First-principles data

With Boltzmann equation in r²SCAN+rVV10, we obtain for BaHgCdSb2 (Pnma) (temperature: 300) an orientation-averaged phonon thermal conductivity at 300 K from r²SCAN Boltzmann transport calculations of 0.52 W m⁻¹ K⁻¹, a r2SCAN BTE phonon thermal conductivity κph in the direction of poorest heat conduction at 300 K of 0.33 W m⁻¹ K⁻¹, a ratio of largest to smallest principal lattice thermal conductivity at 300 K from the phonon Boltzmann equation at the r²SCAN level of 2.17, a mean fractional phonon linewidth at T = 300 K from r²SCAN Boltzmann transport calculations of 4.73 % and a wave-like tunneling fraction of the lattice thermal conductivity at 300 K from the Boltzmann transport equation with r2SCAN of 22.09 %. With Boltzmann equation in r²SCAN, we obtain for schafarzikite-type ZnSb2O4 (temperature: 300) an orientation-averaged phonon thermal conductivity at 300 K from r²SCAN Boltzmann transport calculations of 1.96 W m⁻¹ K⁻¹, a r2SCAN BTE phonon thermal conductivity κph in the direction of poorest heat conduction at 300 K of 1.55 W m⁻¹ K⁻¹, a ratio of largest to smallest principal lattice thermal conductivity at 300 K from the phonon Boltzmann equation at the r²SCAN level of 1.78, a mean fractional phonon linewidth at T = 300 K from r²SCAN Boltzmann transport calculations of 3.30 % and a wave-like tunneling fraction of the lattice thermal conductivity at 300 K from the Boltzmann transport equation with r2SCAN of 19.00 %. With Boltzmann equation in r²SCAN, we obtain for Ag2ZnIn2S5 (Cm) an orientation-averaged phonon thermal conductivity at 300 K from r²SCAN Boltzmann transport calculations of 1.43 W m⁻¹ K⁻¹, a r2SCAN BTE phonon thermal conductivity κph in the direction of poorest heat conduction at 300 K of 1.03 W m⁻¹ K⁻¹, a ratio of largest to smallest principal lattice thermal conductivity at 300 K from the phonon Boltzmann equation at the r²SCAN level of 1.88, a mean fractional phonon linewidth at T = 300 K from r²SCAN Boltzmann transport calculations of 2.89 % and a wave-like tunneling fraction of the lattice thermal conductivity at 300 K from the Boltzmann transport equation with r2SCAN of 8.12 %. With Boltzmann equation in r²SCAN, we obtain for InGaAl8Bi2Sb8 (P3m1, no. 156) (temperature: 300) an orientation-averaged phonon thermal conductivity at 300 K from r²SCAN Boltzmann transport calculations of 16.40 W m⁻¹ K⁻¹, a r2SCAN BTE phonon thermal conductivity κph in the direction of poorest heat conduction at 300 K of 7.22 W m⁻¹ K⁻¹, a ratio of largest to smallest principal lattice thermal conductivity at 300 K from the phonon Boltzmann equation at the r²SCAN level of 2.91, a mean fractional phonon linewidth at T = 300 K from r²SCAN Boltzmann transport calculations of 0.31 % and a wave-like tunneling fraction of the lattice thermal conductivity at 300 K from the Boltzmann transport equation with r2SCAN of 0.38 %. With Boltzmann equation in r²SCAN, we obtain for strontium calcium cobalt nitride (Sr3CaCo4N4) (Pmmm, no. 47) (temperature: 300) (remark: without scattering by spins) an orientation-averaged phonon thermal conductivity at 300 K from r²SCAN Boltzmann transport calculations of 27.19 W m⁻¹ K⁻¹, a r2SCAN phonon thermal conductivity κph in the direction of poorest heat conduction at 300 K of 7.69 W m⁻¹ K⁻¹ and a κL,max/κL,min (r2SCAN, 300 K) of 8.5. Calculations on KMgAlP2 (P2/m) (temperature: 300) with Boltzmann equation in r²SCAN yield an orientation-averaged phonon thermal conductivity at 300 K from r²SCAN Boltzmann transport calculations of 5.87 W m⁻¹ K⁻¹, a r2SCAN phonon thermal conductivity κph in the direction of poorest heat conduction at 300 K of 2.65 W m⁻¹ K⁻¹, a κL,max/κL,min (r2SCAN, 300 K) of 3.2, a mean phonon Γ/ω (r2SCAN, 300 K) of 1.0 % and a wave-like tunneling fraction of the lattice thermal conductivity at 300 K from the Boltzmann transport equation with r2SCAN of 2.16 %. With Boltzmann equation in r²SCAN, we obtain for Na3TaNb2O6 (P-6m2) (temperature: 300) an orientation-averaged phonon thermal conductivity at 300 K from r²SCAN Boltzmann transport calculations of 28.35 W m⁻¹ K⁻¹, a r2SCAN phonon thermal conductivity κph in the direction of poorest heat conduction at 300 K of 3.99 W m⁻¹ K⁻¹, a κL,max/κL,min (r2SCAN, 300 K) of 10.2, a mean phonon Γ/ω (r2SCAN, 300 K) of 0.9 % and a wave-like tunneling fraction of the lattice thermal conductivity at 300 K from the Boltzmann transport equation with r2SCAN of 0.76 %. Calculations on Cd2SbAs (P212121) (temperature: 300) with Boltzmann equation in r²SCAN+rVV10 yield an orientation-averaged phonon thermal conductivity at 300 K from r²SCAN Boltzmann transport calculations of 0.99 W m⁻¹ K⁻¹, a r2SCAN BTE phonon thermal conductivity κph in the direction of poorest heat conduction at 300 K of 0.90 W m⁻¹ K⁻¹, a ratio of largest to smallest principal lattice thermal conductivity at 300 K from the phonon Boltzmann equation at the r²SCAN level of 1.23, a mean fractional phonon linewidth at T = 300 K from r²SCAN Boltzmann transport calculations of 4.50 % and a wave-like tunneling fraction of the lattice thermal conductivity at 300 K from the Boltzmann transport equation with r2SCAN of 14.00 %. With Boltzmann equation in r²SCAN, we obtain for zinc beryllium selenide (ZnBe4Se5) (I-4, no. 82) (temperature: 300, grain: 20) an orientation-averaged phonon thermal conductivity at 300 K from r²SCAN Boltzmann transport calculations of 25.62 W m⁻¹ K⁻¹, a r2SCAN BTE phonon thermal conductivity κph in the direction of poorest heat conduction at 300 K of 25.36 W m⁻¹ K⁻¹, a ratio of largest to smallest principal lattice thermal conductivity at 300 K from the phonon Boltzmann equation at the r²SCAN level of 1.02, a mean fractional phonon linewidth at T = 300 K from r²SCAN Boltzmann transport calculations of 0.44 %, a wave-like tunneling fraction of the lattice thermal conductivity at 300 K from the Boltzmann transport equation with r2SCAN of 0.40 % and an average lattice thermal conductivity at 300 K for a grain size of 20 nm (r2SCAN) of 4.5 W m⁻¹ K⁻¹.